At the r2SCAN+D3(BJ) level, C22H19NOSe (space group P1) shows a cell volume V of 439.2 Å³, a number of atoms in the cell of 44 and a volume per atom of 9.982 Å³. According to HSE06 hybrid DFT, BaMnAs2O8 (space group C2/m, No. 12) has a cell volume V (24 atoms) of 339.3 Å³. At the r2SCAN meta-GGA level, SnRuTe (space group P21/c, No. 14) shows a cell volume V of 262.8 Å³ and a number of formula units Z of 4. At the GGA-PBEsol level, Zr3Co2Cu (space group P4/mmm, No. 123) shows a cell volume V (Z = 1) of 95.02 Å³. At the r2SCAN meta-GGA level, Ca7Ag24ZnF48 (space group Cmm2, No. 35) shows a cell volume V of 2467 Å³ and a number of atoms in the cell of 160. According to WC, Ni2CuInSb (space group P3m1, No. 156) has a cell volume V of 79.06 Å³ and a number of formula units Z of 1. According to r2SCAN+rVV10, KCeCoSe3 (space group Cmcm) has a cell volume V of 657.8 Å³ and a number of atoms in the cell of 24. According to GGA-PBEsol, half-Heusler lithium magnesium nitride has a cell volume V of 122.4 Å³ and a number of atoms in the cell of 12. At the r2SCAN meta-GGA level, SrMg5Ge3 (space group P4/nmm, No. 129) shows a cell volume V (72 atoms) of 1660 Å³. At the PET-MAD-S 1.6 (machine-learned potential) level, CsKSnCl6 (space group F-43m, No. 216) shows a cell volume V of 1076 Å³, a number of atoms in the cell of 36 and a volume per atom of 29.90 Å³. According to r2SCAN+rVV10, Rb4Cl3F (space group Cmmm, No. 65) has a cell volume V of 506.7 Å³, a number of formula units Z of 2 and a volume per atom of 31.67 Å³. At the GGA-PBEsol level, MgZnSe2 (space group R3m, No. 160) shows a cell volume V (hexagonal axes, 12 atoms) of 290.6 Å³. According to GGA-PBEsol, TiTaPt2AlCu3 (space group Pmm2, No. 25) has a cell volume V of 112.3 Å³ and a number of atoms in the cell of 8. According to GGA-PBEsol, AgInPBr (space group P2/m) has a cell volume V (Z = 3) of 260.9 Å³. At the r2SCAN meta-GGA level, LiGeTe2 (space group P-1, No. 2) shows a cell volume V (Z = 6) of 703.7 Å³ and a volume per atom of 29.32 Å³. According to r2SCAN meta-GGA, Mn2ZnAl (space group P4/mmm, No. 123) has a cell volume V (4 atoms) of 55.40 Å³. According to r2SCAN meta-GGA, Sc2Ru4BCSi2 (space group Amm2, No. 38) has a cell volume V of 265.4 Å³ and a number of formula units Z of 2. According to GGA-PBEsol, HfMoN2 (space group Pnnm, No. 58) has a cell volume V of 85.59 Å³, a number of atoms in the cell of 8 and a volume per atom of 10.70 Å³. At the r2SCAN meta-GGA level, Ce2YScO6 (space group P21/c, No. 14) shows a cell volume V (Z = 2) of 281.6 Å³. According to r2SCAN meta-GGA, BaPt2 (space group Fd-3m, No. 227) has a cell volume V of 510.3 Å³, a number of formula units Z of 8 and a volume per atom of 21.26 Å³. At the GGA-PBEsol level, SrPt2As2 (space group I4/mmm, No. 139) shows a cell volume V of 201.0 Å³ and a number of formula units Z of 2. At the r2SCAN+U level, BiMg3V16O36 (space group P1, No. 1) shows a cell volume V of 658.0 Å³, a number of atoms in the cell of 56 and a volume per atom of 11.75 Å³. At the r2SCAN meta-GGA level, Li2CoH7 (space group Imm2, No. 44) shows a cell volume V of 139.4 Å³ and a number of atoms in the cell of 20. According to r2SCAN+U, Cu5MnO4 (space group C2/m, No. 12) has a cell volume V of 1930 Å³ and a number of formula units Z of 16. At the r2SCAN+rVV10 level, MoReS2Se2 (space group P3m1, No. 156) shows a cell volume V of 114.7 Å³, a number of formula units Z of 1 and a volume per atom of 19.12 Å³. According to AM05, BaCaPtAl (space group R3m, No. 160) has a cell volume V (hexagonal axes) of 391.4 Å³ and a number of atoms in the cell of 12. According to r2SCAN+U+rVV10, MnGeTeO6 (space group P-31c, No. 163) has a cell volume V of 201.8 Å³, a number of atoms in the cell of 18 and a volume per atom of 11.21 Å³. According to r2SCAN meta-GGA, Hf2Mo (space group I4/mmm, No. 139) has a cell volume V of 118.8 Å³ and a number of formula units Z of 2. According to r2SCAN+rVV10, zinc blende cadmium sulfide (space group F-43m, No. 216) has a cell volume V (8 atoms) of 201.1 Å³. At the r2SCAN meta-GGA level, ZnAl5 (space group P63/mmc, No. 194) shows a cell volume V of 188.5 Å³ and a number of formula units Z of 2. According to PET-OMAD-S (machine-learned potential), Li2MgCd (space group Fm-3m, No. 225) has a cell volume V of 287.6 Å³ and a number of formula units Z of 4. According to r2SCAN meta-GGA, PbRh2S6 (space group P-31m, No. 162) has a cell volume V (Z = 1) of 174.6 Å³.